Calculated properties

| Formula | Space group | Case | Theory | Remark | Result | experiment |
|---|---|---|---|---|---|---|
| orthorhombic Cs₂NbTe₃ | Cmcm | - | r2SCAN+rVV10 shifted to the HSE06 gap | - | a-axis refractive index at 589 nm 2.53; refractive index along the b axis at 589 nm 2.64; refractive index at 589 nm for light polarized along c 2.89 | - |
| monolayer Bi2Te3 on 1T-TaS2 | - | - | r2SCAN+rVV10 | - | unrelaxed W_sep 0.276 J/m^2; height of the monolayer above the substrate surface 3.32 Å; work function Φ of the contact 5.21 eV | - |
| triclinic C₆H₁₀CuN₈O₆ | P-1 | - | r2SCAN+rVV10 | - | bulk modulus 28 GPa | - |
| monoclinic Sc₄RuBi | C2/c | - | r²SCAN | - | net magnetic moment μ 0.15 Bohr magnetons per atom | - |
| amorphous HfTaZrOx (Hf:Ta:Zr = 66:17:17) | - | - | r2SCAN+rVV10 | a learned potential made the glass | mass density 8.43 g/cm³ | - |
| rhombohedral La₆RuIrPt₂ | R3 | - | r²SCAN | - | average atomic basin volume of lanthanum from Bader analysis 27.8 Å3; average atomic basin volume of ruthenium from Bader analysis 33.6 Å3; average atomic basin volume of iridium from Bader analysis 35.4 Å3; average atomic basin volume of platinum from Bader analysis 35.8 Å3 | - |
| NdAsO4 | I41/a | - | r²SCAN | 4f levels left out | calculated E_gap 5.01 eV | - |
| hexagonal CoNi₃ | P-6m2 | +0.5% equibiaxial strain in (0001) | HSE06 | - | net magnetic moment μ 1.11 Bohr magnetons per atom | unstrained CoNi3 (Fm-3m): saturation moment per atom 0.9 μB (extrapolated to 0 K and infinite field, magnetic induction) |
| Na2AlSi3ON5 | Pc | - | HSE06 | - | calculated E_gap 5.16 eV | - |
| triclinic Ca₂YFe₃Sn₂O₁₂ | P1 | - | r2SCAN+U | - | ΔHf -2.44 eV per atom | - |
| V4O7 | P-1 | - | AM05 | - | spin moment per V atom 0.41 μ_B | - |
| LiBa4Nb3O12 | Im-3m | - | AM05 | doubtful: it includes the strain energy of another functional's geometry | ΔHf -2.82 eV per atom | - |
| tetragonal Hf₂AuIn | I4/mmm | - | RPA@r2SCAN | - | ΔHf -0.27 eV per atom | - |
| tetragonal K₂AuCl₄ | P4/mmm | - | r2SCAN+rVV10 | - | ΔE to next VB (same spin) 1.54 eV | - |
| triclinic TiTaV₂O₆ | P1 | at 300 kelvin | r2SCAN+U | - | grain-interior phonon thermal conductivity parallel to a at 100 nm grain size 6.0 W/m-K; b-axis lattice thermal conductivity of a single 100 nm grain 6.3 W/m-K; c-axis lattice thermal conductivity of a single 100 nm grain 6.8 W/m-K | - |
| Si5O(PO4)6 | R-3 | C on O's site, site 18f at 0.08 0.87 0.14, in the growth that favours it most | r2SCAN with HSE06 band edges | - | ΔHf (EF = E_VBM + Eg/2) 4.66 eV | - |
| monoclinic Li₂HfO₃ | C2/c | Liᵢ center | DD-RSH-CAM | further charges may be stable | transition level ε(+1/0) measured from the VBM 7.17 eV; transition level ε(+1/0) measured down from the CBM 0.50 eV | - |
| Nb4AuC2 | Cmcm | - | r²SCAN | - | average QTAIM charge of Nb 1.37 e; average QTAIM charge of Au -1.64 e; average QTAIM charge of C -1.93 e | - |
| orthorhombic Ge₂As₂S₇ | Pna2₁ | - | r²SCAN | - | cell volume per atom 33.3 Å3/atom | - |
| trigonal Be₈Se₇O | P3m1 | - | PET-OMAD-S (machine-learned potential) | - | bulk modulus 86 GPa | - |
| Gd2FeC2 | C2/m | - | r²SCAN | - | ΔHf -0.26 eV per atom | - |
| rhombohedral ZnInGaO₄ | R3m | Bi_Ga center | r2SCAN with HSE06 band edges | further charges may be stable | ZPL energy for hole capture by the 0 charge state 1.52 eV; structural relaxation energy after a defect of charge 0 captures a hole 0.74 eV; average phonon energy for hole capture in charge state 0 62 meV; lower limit of the Huang-Rhys parameter for hole capture at q = 0 11.9; classical barrier for nonradiative hole capture in charge state 0 0.21 eV; peak emission energy Eem for hole capture at charge 0 (if radiative) 0.78 eV | - |
| rhombohedral Pd₃Pt₂Ni₃ | R3m | - | PET-OMat-S (machine-learned potential) | - | cell volume per atom 13.9 Å3/atom | - |
| orthorhombic Sm₃WO₇ | C222₁ | - | r²SCAN | - | bulk modulus 126 GPa | - |